According to HSE06 + spin-orbit coupling, holes in Cd₄OF₆ in P4₂/nmc, #137 (remark: The holes are so heavy that they may hop rather than move in bands, which the calculation assumes) has a Seebeck coefficient S at T = 900 K and doping concentration 1e+18 cm⁻³ of 868 uV/K, a Seebeck coefficient S at T = 900 K and doping concentration 1e+19 cm⁻³ of 670 uV/K, a Seebeck coefficient S at T = 900 K and doping concentration 1e+20 cm⁻³ of 471 uV/K and a Seebeck coefficient S at T = 900 K and doping concentration 1e+21 cm⁻³ of 272 uV/K.

At the HSE06 + spin-orbit coupling level, electron transport in CsCO₂N₅ in C2/c, #15 (remark: The electrons are so heavy that they may hop rather than move in bands, which the calculation assumes) shows a Seebeck coefficient S at T = 900 K and doping concentration 1e+18 cm⁻³ of -863 uV/K, a Seebeck coefficient S at T = 900 K and doping concentration 1e+19 cm⁻³ of -664 uV/K, a Seebeck coefficient S at T = 900 K and doping concentration 1e+20 cm⁻³ of -466 uV/K and a Seebeck coefficient S at T = 900 K and doping concentration 1e+21 cm⁻³ of -265 uV/K.

According to r²SCAN + spin-orbit coupling, holes in HgAu2F8 in P4/mcc has a Seebeck coefficient S at T = 900 K and doping concentration 1e+18 cm⁻³ of 850 uV/K, a Seebeck coefficient S at T = 900 K and doping concentration 1e+19 cm⁻³ of 652 uV/K, a Seebeck coefficient S at T = 900 K and doping concentration 1e+20 cm⁻³ of 453 uV/K and a Seebeck coefficient S at T = 900 K and doping concentration 1e+21 cm⁻³ of 256 uV/K.

According to r²SCAN + spin-orbit coupling, holes in Tl₂PbMo₂O₈ in R-3m, #166 has a Seebeck coefficient S at T = 900 K and doping concentration 1e+18 cm⁻³ of 818 uV/K, a Seebeck coefficient S at T = 900 K and doping concentration 1e+19 cm⁻³ of 620 uV/K, a Seebeck coefficient S at T = 900 K and doping concentration 1e+20 cm⁻³ of 422 uV/K and a Seebeck coefficient S at T = 900 K and doping concentration 1e+21 cm⁻³ of 222 uV/K.

According to HSE06 + spin-orbit coupling, holes in CuInZrSe₂S in Cmcm, #63 has a Seebeck coefficient S at T = 900 K and doping concentration 1e+18 cm⁻³ of 360 uV/K, a Seebeck coefficient S at T = 900 K and doping concentration 1e+19 cm⁻³ of 404 uV/K, a Seebeck coefficient S at T = 900 K and doping concentration 1e+20 cm⁻³ of 223 uV/K and a Seebeck coefficient S at T = 900 K and doping concentration 1e+21 cm⁻³ of 78 uV/K.

According to HSE06 + spin-orbit coupling, holes in CsYCdSe3 in Cmcm has a Seebeck coefficient S at T = 900 K and doping concentration 1e+18 cm⁻³ of 665 uV/K, a Seebeck coefficient S at T = 900 K and doping concentration 1e+19 cm⁻³ of 467 uV/K, a Seebeck coefficient S at T = 900 K and doping concentration 1e+20 cm⁻³ of 274 uV/K and a Seebeck coefficient S at T = 900 K and doping concentration 1e+21 cm⁻³ of 108 uV/K.

According to r²SCAN + spin-orbit coupling, holes in La₃SbN₂ in Pmmn, #59 (remark: The undoped crystal's own electrons and holes change the coefficient by 10 μV/K or more up to 10¹⁸ per cm³ at 300 K, up to 10¹⁹ at 600 K and up to 10²⁰ at 900 K, and the second set's often at heavier doping and lower temperature too. Those values hang on the gap, and on giving electrons and holes the same relaxation time. r2SCAN usually makes a gap too narrow. HSE06 gives these bands a gap of 0.25 eV) has a Seebeck coefficient S at T = 900 K and doping concentration 1e+18 cm⁻³ of 30 uV/K, a Seebeck coefficient S at T = 900 K and doping concentration 1e+19 cm⁻³ of 84 uV/K, a Seebeck coefficient S at T = 900 K and doping concentration 1e+20 cm⁻³ of 166 uV/K and a Seebeck coefficient S at T = 900 K and doping concentration 1e+21 cm⁻³ of 33 uV/K.

According to HSE06 + spin-orbit coupling, holes in Ca2GaAlO5 in Ima2 has a Seebeck coefficient S at T = 900 K and doping concentration 1e+18 cm⁻³ of 689 uV/K, a Seebeck coefficient S at T = 900 K and doping concentration 1e+19 cm⁻³ of 491 uV/K, a Seebeck coefficient S at T = 900 K and doping concentration 1e+20 cm⁻³ of 293 uV/K and a Seebeck coefficient S at T = 900 K and doping concentration 1e+21 cm⁻³ of 110 uV/K.

At the r²SCAN + spin-orbit coupling level, electron transport in AgZnVO₄ in I-4, #82 shows a Seebeck coefficient S at T = 900 K and doping concentration 1e+18 cm⁻³ of -715 uV/K, a Seebeck coefficient S at T = 900 K and doping concentration 1e+19 cm⁻³ of -517 uV/K, a Seebeck coefficient S at T = 900 K and doping concentration 1e+20 cm⁻³ of -322 uV/K and a Seebeck coefficient S at T = 900 K and doping concentration 1e+21 cm⁻³ of -149 uV/K.

At the r²SCAN + spin-orbit coupling level, holes in ZnO in P6₃mc, #186 (remark: The undoped crystal's own electrons and holes change the coefficient by 10 μV/K or more up to 10¹⁸ per cm³ at 900 K, and the second set's often at heavier doping and lower temperature too. Those values hang on the gap, and on giving electrons and holes the same relaxation time. r2SCAN usually makes a gap too narrow) shows a Seebeck coefficient S at T = 900 K and doping concentration 1e+18 cm⁻³ of 716 uV/K, a Seebeck coefficient S at T = 900 K and doping concentration 1e+19 cm⁻³ of 604 uV/K, a Seebeck coefficient S at T = 900 K and doping concentration 1e+20 cm⁻³ of 408 uV/K and a Seebeck coefficient S at T = 900 K and doping concentration 1e+21 cm⁻³ of 220 uV/K.

According to HSE06 + spin-orbit coupling, electron transport in C₁₂H₁₆Br₂N₂Na₂O₇S₂ in C2, #5 (remark: The electrons are so heavy that they may hop rather than move in bands, which the calculation assumes) has a Seebeck coefficient S at T = 900 K and doping concentration 1e+18 cm⁻³ of -792 uV/K, a Seebeck coefficient S at T = 900 K and doping concentration 1e+19 cm⁻³ of -594 uV/K, a Seebeck coefficient S at T = 900 K and doping concentration 1e+20 cm⁻³ of -395 uV/K and a Seebeck coefficient S at T = 900 K and doping concentration 1e+21 cm⁻³ of -189 uV/K.

At the HSE06 + spin-orbit coupling level, electrons in Ba3Se2S in P-3m1 shows a Seebeck coefficient S at T = 900 K and doping concentration 1e+18 cm⁻³ of -639 uV/K, a Seebeck coefficient S at T = 900 K and doping concentration 1e+19 cm⁻³ of -441 uV/K, a Seebeck coefficient S at T = 900 K and doping concentration 1e+20 cm⁻³ of -248 uV/K and a Seebeck coefficient S at T = 900 K and doping concentration 1e+21 cm⁻³ of -87 uV/K.

According to HSE06 + spin-orbit coupling, electron transport in Sr₅Mo₂N₇ in P-1, #2 has a Seebeck coefficient S at T = 900 K and doping concentration 1e+18 cm⁻³ of -736 uV/K, a Seebeck coefficient S at T = 900 K and doping concentration 1e+19 cm⁻³ of -538 uV/K, a Seebeck coefficient S at T = 900 K and doping concentration 1e+20 cm⁻³ of -340 uV/K and a Seebeck coefficient S at T = 900 K and doping concentration 1e+21 cm⁻³ of -146 uV/K.

According to HSE06 + spin-orbit coupling, holes in orthorhombic perovskite LaScO₃ has a Seebeck coefficient S at T = 900 K and doping concentration 1e+18 cm⁻³ of 848 uV/K, a Seebeck coefficient S at T = 900 K and doping concentration 1e+19 cm⁻³ of 650 uV/K, a Seebeck coefficient S at T = 900 K and doping concentration 1e+20 cm⁻³ of 452 uV/K and a Seebeck coefficient S at T = 900 K and doping concentration 1e+21 cm⁻³ of 257 uV/K.

At the r²SCAN + spin-orbit coupling level, electron transport in Pd₂Sc₂O₇ in Fd-3m, #227 shows a Seebeck coefficient S at T = 900 K and doping concentration 1e+18 cm⁻³ of -700 uV/K, a Seebeck coefficient S at T = 900 K and doping concentration 1e+19 cm⁻³ of -502 uV/K, a Seebeck coefficient S at T = 900 K and doping concentration 1e+20 cm⁻³ of -305 uV/K and a Seebeck coefficient S at T = 900 K and doping concentration 1e+21 cm⁻³ of -127 uV/K.

At the r²SCAN + spin-orbit coupling level, holes in Li₂B₂Se₅ in C2/c, #15 shows a Seebeck coefficient S at T = 900 K and doping concentration 1e+18 cm⁻³ of 740 uV/K, a Seebeck coefficient S at T = 900 K and doping concentration 1e+19 cm⁻³ of 542 uV/K, a Seebeck coefficient S at T = 900 K and doping concentration 1e+20 cm⁻³ of 348 uV/K and a Seebeck coefficient S at T = 900 K and doping concentration 1e+21 cm⁻³ of 171 uV/K.

At the r²SCAN + spin-orbit coupling level, holes in CsAgCl₂ in Cmcm, #63 shows a Seebeck coefficient S at T = 900 K and doping concentration 1e+18 cm⁻³ of 771 uV/K, a Seebeck coefficient S at T = 900 K and doping concentration 1e+19 cm⁻³ of 573 uV/K, a Seebeck coefficient S at T = 900 K and doping concentration 1e+20 cm⁻³ of 374 uV/K and a Seebeck coefficient S at T = 900 K and doping concentration 1e+21 cm⁻³ of 176 uV/K.

According to r²SCAN + spin-orbit coupling, holes in CdGaSbS in R3m, #160 (remark: The undoped crystal's own electrons and holes change the coefficient by 10 μV/K or more up to 10¹⁸ per cm³ at 600 K and up to 10¹⁹ at 900 K, and the second set's often at heavier doping and lower temperature too. Those values hang on the gap, and on giving electrons and holes the same relaxation time. r2SCAN usually makes a gap too narrow. HSE06 gives these bands a gap of 0.68 eV) has a Seebeck coefficient S at T = 900 K and doping concentration 1e+18 cm⁻³ of 55 uV/K, a Seebeck coefficient S at T = 900 K and doping concentration 1e+19 cm⁻³ of 290 uV/K and a Seebeck coefficient S at T = 900 K and doping concentration 1e+20 cm⁻³ of 158 uV/K.

According to HSE06 + spin-orbit coupling, electron transport in BaSi₆N₈ in Imm2, #44 has a Seebeck coefficient S at T = 900 K and doping concentration 1e+18 cm⁻³ of -701 uV/K, a Seebeck coefficient S at T = 900 K and doping concentration 1e+19 cm⁻³ of -503 uV/K, a Seebeck coefficient S at T = 900 K and doping concentration 1e+20 cm⁻³ of -306 uV/K and a Seebeck coefficient S at T = 900 K and doping concentration 1e+21 cm⁻³ of -120 uV/K.

At the r²SCAN + spin-orbit coupling level, holes in olivine-type LiMgAsO₄ shows a Seebeck coefficient S at T = 900 K and doping concentration 1e+18 cm⁻³ of 798 uV/K, a Seebeck coefficient S at T = 900 K and doping concentration 1e+19 cm⁻³ of 599 uV/K, a Seebeck coefficient S at T = 900 K and doping concentration 1e+20 cm⁻³ of 402 uV/K and a Seebeck coefficient S at T = 900 K and doping concentration 1e+21 cm⁻³ of 208 uV/K.

At the HSE06 + spin-orbit coupling level, electron transport in LuBi₃O₆ in R-3, #148 shows a Seebeck coefficient S at T = 900 K and doping concentration 1e+18 cm⁻³ of -735 uV/K, a Seebeck coefficient S at T = 900 K and doping concentration 1e+19 cm⁻³ of -537 uV/K, a Seebeck coefficient S at T = 900 K and doping concentration 1e+20 cm⁻³ of -339 uV/K and a Seebeck coefficient S at T = 900 K and doping concentration 1e+21 cm⁻³ of -144 uV/K.

According to HSE06 + spin-orbit coupling, holes in BaSnTeO6 in P-31c (remark: The holes are so heavy that they may hop rather than move in bands, which the calculation assumes) has a Seebeck coefficient S at T = 900 K and doping concentration 1e+18 cm⁻³ of 878 uV/K, a Seebeck coefficient S at T = 900 K and doping concentration 1e+19 cm⁻³ of 679 uV/K, a Seebeck coefficient S at T = 900 K and doping concentration 1e+20 cm⁻³ of 481 uV/K and a Seebeck coefficient S at T = 900 K and doping concentration 1e+21 cm⁻³ of 282 uV/K.

According to HSE06 + spin-orbit coupling, electron transport in AgScHfS₄ in Imma, #74 has a Seebeck coefficient S at T = 900 K and doping concentration 1e+18 cm⁻³ of -611 uV/K, a Seebeck coefficient S at T = 900 K and doping concentration 1e+19 cm⁻³ of -416 uV/K, a Seebeck coefficient S at T = 900 K and doping concentration 1e+20 cm⁻³ of -240 uV/K and a Seebeck coefficient S at T = 900 K and doping concentration 1e+21 cm⁻³ of -113 uV/K.